In$_{3}$Ga$_{3}$As$_{2}$Sb$_{4}$ (space group C222), 2 + 2 superlattice by DFT (r2SCAN) → average distance d$_{avg}$ from In to the 6 nearest atoms 3.024 Å